Computed values

Within Boltzmann equation in the hybrid HSE06, pyrophanite (MnTiO3) is found to have a share of the lattice thermal conductivity that is tunnelling between modes at 300 K by the Boltzmann equation in HSE06 of 7.60 % and a mean width of the phonons, as a share of their frequency, at 300 K by the Boltzmann equation in HSE06 of 2.89 %.

Within Boltzmann equation in the hybrid HSE06, ordered MgTe0.75Se0.25 (No. 115) is found to have a share of the lattice thermal conductivity that is tunnelling between modes at 300 K by the Boltzmann equation in HSE06 of 0.58 %, a ratio of the best direction's lattice thermal conductivity to the worst's at 300 K by the Boltzmann equation in HSE06 of 1.20, a lattice thermal conductivity in its worst direction at 300 K by the Boltzmann equation in HSE06 of 9.97 W/(m K), a mean width of the phonons, as a share of their frequency, at 300 K by the Boltzmann equation in HSE06 of 0.78 % and a mean lattice thermal conductivity in HSE06 at 300 K of 11.3 W/(m K).